{"compound": "C40 WSi2", "system": "+2% [0001] uniaxial strain", "method": "r²SCAN", "median optical transition energy E_med [eV]": 3.420, "energy difference ΔE with respect to the unstrained lattice [meV atom⁻¹]": 5.649, "uniaxial stress σ (positive in tension) [GPa]": 6.664}
{"compound": "N", "space_group": "C222_1", "system": "at a pressure of 0.5 GPa", "method": "r2SCAN+D3(BJ)", "median optical transition energy E_med [eV]": 11.89}
{"compound": "GaVO4", "space_group": "I-4", "method": "DSH", "median optical transition energy E_med [eV]": 11.60}
{"compound": "BaMg2Sb2", "space_group": "I4/mmm", "method": "LDA", "median optical transition energy E_med [eV]": 2.835}
{"compound": "high-pressure clinoenstatite (MgSiO3)", "system": "biaxial ε∥ = +2%, (100) plane", "method": "mBEEF", "median optical transition energy E_med [eV]": 13.71}
{"compound": "Fr2NaLiSe2", "space_group": "P-4m2", "system": "+1.5% [100] uniaxial strain", "method": "r²SCAN", "median optical transition energy E_med [eV]": 5.951, "energy difference ΔE with respect to the unstrained lattice [meV atom⁻¹]": 0.575, "uniaxial stress σ (positive in tension) [GPa]": 0.416}
{"compound": "Sn2O3", "space_group": "R-3", "method": "rev-vdW-DF2", "median optical transition energy E_med [eV]": 5.625}
{"compound": "β-Mg2SiO4", "system": "at a pressure of 20 GPa", "method": "GGA-PBEsol", "median optical transition energy E_med [eV]": 12.94}
{"compound": "β-SnS", "space_group": "Cmcm", "system": "+1.6% uniaxial deformation along [010], cell otherwise fixed", "method": "r2SCAN+rVV10", "median optical transition energy E_med [eV]": 2.913, "energy difference ΔE with respect to the unstrained lattice [meV atom⁻¹]": 0.859, "uniaxial stress σ (positive in tension) [GPa]": 0.794}